Computed values

Si3W4 (No. 99)
functional: r2SCAN
computed band gap: 0.0 eV